{"formula": "β-tungsten oxide (W10O29)", "xc": "r²SCAN+U+rVV10", "remark": "the magnetic order is undecided", "magnetic moment per formula unit [μB]": 0.21}
{"formula": "cobalt magnesium oxide CoMg5O6", "sg": "P3m1, trigonal", "xc": "DFT-PBE", "remark": "another spin order may be lower", "total magnetic moment per formula unit [μB]": 3.0}
{"formula": "Co2Ag3Cu intermetallic", "sg": "P2/m, monoclinic", "xc": "WC", "remark": "another spin order may be lower", "magnetic moment per formula unit [μB]": 3.36}
{"formula": "Ce4IrSeS2", "sg": "P2/m, monoclinic", "xc": "v2-sregTM", "remark": "another spin order may be lower", "total spin moment [μB per formula unit]": 3.40}
{"formula": "LiLaSn intermetallic", "sg": "P63/mmc, hexagonal", "xc": "DFT-r2SCAN", "net moment [μB/formula unit]": 0.00}
{"formula": "lithium iridium antimonide LiIrSb", "sg": "F-43m, cubic", "xc": "DFT-PBEsol", "net magnetic moment [μB/formula unit]": 0.00}
{"formula": "Rb3PuCl6", "sg": "P21/c", "xc": "r²SCAN+rVV10", "net moment per formula unit [μB]": 5.0}
{"formula": "FeZrF6", "sg": "Fm-3m", "xc": "DFT-PBE", "net magnetic moment [μB/formula unit]": 4.0}
{"formula": "MnSO3F2", "sg": "P-1", "xc": "r²SCAN+U", "magnetic moment per formula unit [μB]": 0.00}
{"formula": "MnFe5 intermetallic", "sg": "Amm2, orthorhombic", "xc": "DFT-r2SCAN", "magnetic moment per formula unit [μB]": 17.73}
{"formula": "platinum aluminum phosphide Pt5AlP", "sg": "P4/mmm, tetragonal", "xc": "DFT-r2SCAN", "magnetic moment per formula unit [μB]": 0.00}
{"formula": "barium rhodium nitride Ba8Rh2N", "sg": "C2/m, monoclinic", "xc": "r²SCAN+rVV10", "total magnetic moment per formula unit [μ_B]": 0.59}
{"formula": "Pb2I3Cl", "sg": "Pmn21, orthorhombic", "xc": "rev-vdW-DF2", "total magnetic moment per formula unit [μB]": 0.00}
{"formula": "RbVB2O6", "sg": "Cc, monoclinic", "xc": "DFT-r2SCAN", "net magnetic moment [μB per formula unit]": 0.00}
{"formula": "rubidium calcium tantalum oxide RbCaTaO4", "sg": "R-3, rhombohedral", "xc": "DFT-r2SCAN", "total spin moment per formula unit [μB]": 0.00}
{"formula": "InVSi2S2", "sg": "P4mm, tetragonal", "xc": "DFT-PBEsol", "remark": "another spin order may be lower", "total spin moment [μB/formula unit]": 0.67}
{"formula": "NiCo3Ge6Te6", "sg": "R-3, rhombohedral", "xc": "DFT-r2SCAN", "remark": "the magnetic order is undecided", "total spin moment [μB per formula unit]": 0.87}
{"formula": "Zn2SiS4", "sg": "I-42m, tetragonal", "xc": "r²SCANh", "net moment per formula unit [μB]": 0.00}
{"formula": "lanthanum copper germanide La2Cu2Ge3", "sg": "Cmcm, orthorhombic", "xc": "DFT-r2SCAN", "total magnetic moment per formula unit [μ_B]": 0.00}
{"formula": "cesium indium chromium iodide Cs2InCrI6", "sg": "Fm-3m, cubic", "xc": "DFT-r2SCAN", "total magnetic moment [μB/formula unit]": 0.00}
{"formula": "Sr4ZnTiOs2O12", "sg": "P-1, triclinic", "xc": "DFT-r2SCAN", "total magnetic moment [μB per formula unit]": 0.00}
{"formula": "cadmium zinc selenide CdZn3Se4", "sg": "I-42m, tetragonal", "xc": "r²SCAN+rVV10", "magnetic moment [μB/formula unit]": 0.00}
{"formula": "InPaO4", "sg": "I41/a", "xc": "DFT-r2SCAN", "magnetic moment per formula unit [μB]": 0.00}
{"formula": "HgAs2O6", "sg": "P-31m, trigonal", "xc": "r²SCAN+rVV10", "total magnetic moment [μB per formula unit]": 0.00}
{"formula": "barium nickel tantalum oxide Ba4NiTaO8", "sg": "Cmmm, orthorhombic", "xc": "DFT-HSE06", "remark": "another spin order may be lower", "total spin moment per formula unit [μB]": 1.00}
{"formula": "iron nickel fluoride FeNiF6", "sg": "R-3, rhombohedral", "xc": "DFT-r2SCAN", "remark": "doubtful: the cells may be in different spin or electronic states, so their differences needn't come from the stated change; other calculations of this phase find no net moment", "total magnetic moment per formula unit [μ_B]": 6.0}
{"formula": "LuAlO2F2", "sg": "C2/c, monoclinic", "xc": "DFT-r2SCAN", "magnetic moment [μB per formula unit]": 0.00}
{"formula": "CoNi2Cu", "sg": "Cmmm", "xc": "DFT (LDA)", "remark": "another spin order may be lower", "total magnetic moment per formula unit [μ_B]": 2.61}
{"formula": "zirconium telluride Zr5Te6", "sg": "P-3m1, trigonal", "xc": "DFT-r2SCAN", "magnetic moment [μB per formula unit]": 0.00}
{"formula": "nickel aluminum silicide Ni4AlSi", "sg": "P-6m2, hexagonal", "xc": "DFT-r2SCAN", "net magnetic moment [μB/formula unit]": 0.00}
{"formula": "palladium thorium oxide Pd2ThO4", "sg": "I41/a, tetragonal", "xc": "DFT-r2SCAN", "net magnetic moment [μB per formula unit]": 0.00}
{"formula": "Ta2VMo intermetallic", "sg": "Fm-3m, cubic", "xc": "DFT-r2SCAN", "total spin moment [μB/formula unit]": 0.00}